Calculated properties

1. In2MgSe2Te2 (C2), -1.2% (001) biaxial strain: DD-r²SCANH theoretical smallest valence-to-conduction band gap at the same k-point 2.252 eV
2. InNa2RbBr6 (R3): r²SCAN+rVV10 Rb 4p electron count per atom (filled states) 6.0, occupied Rb 4p band center relative to the valence band maximum -8.94 eV, In 5s electron count per atom (filled states) 0.9, occupied In 5s band center relative to the valence band maximum -5.13 eV, In 5p electron count per atom (filled states) 1.5, Br 4p electron count per atom (filled states) 5.5